{"formula": "Ti3VRh2", "sg": "No. 65", "xc": "r²SCAN", "C44 [GPa]": 73.6, "C55 [GPa]": 69.4, "C66 [GPa]": 109}
{"formula": "Pt19Ge12", "sg": "No. 5", "xc": "r²SCAN", "plasma frequency [eV]": 2.37, "rms band velocity at the Fermi level [×10⁵ m/s]": 3.44, "λ × ρ_0 [×10⁻¹⁶ Ω m²]": 32.6, "ω_p,min [eV]": 1.99, "maximum Drude plasma frequency [eV]": 2.60, "ρ_0λ along the best axis [×10⁻¹⁶ Ω m²]": 28.5}
{"formula": "NbFe2Ni9", "sg": "No. 123", "xc": "r²SCAN", "EFG V_zz (Nb) [×10²¹ V/m²]": 0.89, "Nb-site field-gradient asymmetry parameter": 0.00, "magnitude of the Nb quadrupole coupling constant [MHz]": 6.92, "highest Nb NQR frequency [MHz]": 1.15, "EFG V_zz (Fe) [×10²¹ V/m²]": -0.31, "Fe-site field-gradient asymmetry parameter": 0.00}
{"formula": "CaYMgIn", "sg": "F-43m", "xc": "r²SCAN", "plasma frequency [eV]": 2.97, "rms band velocity at the Fermi level [×10⁵ m/s]": 4.61, "λ × ρ_0 [×10⁻¹⁶ Ω m²]": 27.0}
{"formula": "AgNi2S4", "sg": "No. 227", "xc": "r²SCAN", "saturation magnetic polarisation J_s [T]": 0.098, "spin polarization at the Fermi level [%]": 95}
{"formula": "α-Ba2P2O7(001)", "case": "top layer Ba, then 2 O", "xc": "r²SCAN", "Ba surface-atom displacement along the outward normal, referenced to the slab center [Å]": -0.63}
{"formula": "In2SnBr6", "sg": "R3", "xc": "r²SCAN+rVV10", "mean atomic volume [Å^3/atom]": 32.4}
{"formula": "UIrSi", "sg": "No. 62", "case": "+1.5% biaxial strain in the (001) plane", "xc": "GGA-PBEsol", "magnetic moment per atom [μB per atom]": 0.35}
{"formula": "Mn3Ni9Ga3Al", "sg": "Pm-3m", "xc": "r²SCAN", "remark": "elastically unstable", "density [g cm⁻³]": 8.19}
{"formula": "ErBiO3", "sg": "No. 73", "xc": "r²SCAN+rVV10", "remark": "4f moments left out", "magnetic moment per atom [μB per atom]": 0.00}
{"formula": "AgSeS", "sg": "No. 10", "xc": "r²SCAN", "reflectivity for light of wavelength 450 nm [%]": 13, "reflectivity for light of wavelength 550 nm [%]": 30, "reflectivity for light of wavelength 633 nm [%]": 40, "reflectivity for light of wavelength 650 nm [%]": 42}
{"formula": "Cs2Li2NpS4", "sg": "No. 12", "xc": "r²SCAN+rVV10", "C46 [GPa]": 1.7}
{"formula": "Ba2Sb", "sg": "No. 139", "xc": "r²SCAN+rVV10", "F_vib including zero-point energy at 50 K [meV per atom]": 10, "F_vib including zero-point energy at 100 K [meV per atom]": 0.0, "F_vib including zero-point energy at 200 K [meV per atom]": -38, "F_vib including zero-point energy at 298 K [meV per atom]": -88, "F_vib including zero-point energy at 600 K [meV per atom]": -287, "F_vib including zero-point energy at 1000 K [meV per atom]": -611}
{"formula": "Ti2GeO6", "sg": "No. 72", "xc": "r²SCAN", "mean atomic volume [Å^3/atom]": 17.2}
{"formula": "RbCuPdSe5", "sg": "No. 11", "xc": "r²SCAN with spin–orbit coupling", "remark": "The undoped crystal's own electrons and holes change the coefficient by 10 μV/K or more up to 10¹⁸ per cm³ at 900 K, and the second set's often at heavier doping and lower temperature too. Those values hang on the gap, and on giving electrons and holes the same relaxation time. r2SCAN usually makes a gap too narrow. HSE06 gives these bands a gap of 1.75 eV", "σ/τ (undoped, best-conducting axis, 600 K) [×10¹⁸ per Ω m s]": 0.00025, "σ/τ (undoped, best-conducting axis, 900 K) [×10¹⁸ per Ω m s]": 0.015, "σ_2/τ (undoped, 600 K) [×10¹⁸ per Ω m s]": 0.00019, "σ_2/τ (undoped, 900 K) [×10¹⁸ per Ω m s]": 0.011, "relaxation-time-normalized conductivity at 600 K (undoped, third-highest principal value) [×10¹⁸ per Ω m s]": 9.3e-05, "relaxation-time-normalized conductivity at 900 K (undoped, third-highest principal value) [×10¹⁸ per Ω m s]": 0.0054}
{"formula": "AlTi2V2N3(10-10)", "sg": "No. 194", "xc": "r²SCAN", "remark": "on (10−10), N next to V, H to Al and V", "adsorption energy ΔE_ads of NH3 dissociated into neighboring fragments, calculated with r2SCAN [eV]": -0.91}